{"formula": "Ru3Rh2Co7", "sg": "P3m1", "xc": "PET-OMat-S (machine-learned potential)", "cell volume (Z = 1) [Å³]": 147.6, "volume per atom [Å³]": 12.30}
{"formula": "LaY2Tl3S3TeSe2", "sg": "Cm", "xc": "r2SCAN", "cell volume [Å³]": 716.3, "number of formula units Z": 2}
{"formula": "germanium(II) telluride (GeTe)", "sg": "F-43m", "xc": "PBEsol", "volume of the conventional unit cell [Å³]": 291.5, "number of formula units Z": 4}
{"formula": "fluorite-type LaH2", "sg": "Fm-3m", "xc": "r2SCAN", "conventional cell volume (12 atoms) [Å³]": 182.1}
{"formula": "Sr2Ca2Pb2P2BiSb", "sg": "Cm", "xc": "PET-OMAD-S (machine-learned potential)", "volume of the unit cell (Z = 2) [Å³]": 619.4}
{"formula": "Hg2VO4", "sg": "P2_1/c", "xc": "r2SCAN+U", "volume of the conventional unit cell (Z = 8) [Å³]": 875.8}
{"formula": "LaPd2Al2", "sg": "I4/mmm", "xc": "r2SCAN", "conventional cell volume (10 atoms) [Å³]": 200.1, "volume per atom [Å³]": 20.01}
{"formula": "barium disulfide (BaS2)", "sg": "I4/mmm", "xc": "PBE+D3", "cell volume (Z = 2) [Å³]": 173.3}
{"formula": "TaNbRh2Pt2Zn2", "sg": "C222", "xc": "AM05", "conventional cell volume (16 atoms) [Å³]": 233.6}
{"formula": "K4Ag3F10", "sg": "I4/mmm", "xc": "r2SCAN", "cell volume V (34 atoms) [Å³]": 566.4}
{"formula": "TiW2CrN2", "sg": "P4mm", "xc": "MACE-MPA-0 (machine-learned potential)", "cell volume V [Å³]": 67.35, "number of formula units Z": 1}
{"formula": "AgAlSTe", "sg": "Cc", "xc": "HSE06", "unit-cell volume [Å³]": 411.0, "number of formula units Z": 4, "volume per atom [Å³]": 25.69}
{"formula": "CoGe2TeO6", "sg": "Fm-3m", "xc": "PBE", "unit cell volume [Å³]": 492.2, "number of atoms in the cell": 40}
{"formula": "C14H10O5", "sg": "C2/c", "xc": "r2SCAN+rVV10", "cell volume V [Å³]": 1116, "number of atoms in the cell": 116, "volume per atom [Å³]": 9.620}
{"formula": "Ca3Hg2", "sg": "P4/mbm", "xc": "PBE", "unit cell volume [Å³]": 309.0, "number of atoms in the cell": 10, "volume per atom [Å³]": 30.90}
{"formula": "RbNa(NO3)2", "sg": "I-42d", "xc": "r2SCAN", "conventional cell volume [Å³]": 664.4, "number of formula units Z": 4}